Computed values

compound & symmetry & method & result \\
\hline
WZnAl2 & I-4m2 & PET-OMat-S (machine-learned potential) & unit cell volume 118.9 Å³; number of formula units Z 2 \\
chalcopyrite copper gallium telluride & - & PBEsol+D3(BJ) & cell volume V (Z = 4) 425.5 Å³; volume per atom 26.59 Å³ \\